{"compound": "monoclinic Cu2BaF8", "space_group": "C2, monoclinic", "method": "r2SCAN", "shear modulus [GPa]": 16.4, "Young's modulus of elasticity [GPa]": 41.9, "Poisson ratio (ν)": 0.27, "theoretical density [g/cm3]": 4.20, "inverse volume compressibility [GPa]": 29.1, "A^U": 1.3}
{"compound": "MgCdTe2", "space_group": "Pmn21", "system": "holes", "method": "r2SCAN + SOC", "absolute Seebeck coefficient S(T = 300 K) at doping level N = 1e+18 cm⁻³ [uV/K]": 465, "absolute Seebeck coefficient S(T = 300 K) at doping level N = 1e+19 cm⁻³ [uV/K]": 278, "absolute Seebeck coefficient S(T = 300 K) at doping level N = 1e+20 cm⁻³ [uV/K]": 135, "absolute Seebeck coefficient S(T = 300 K) at doping level N = 1e+21 cm⁻³ [uV/K]": 38}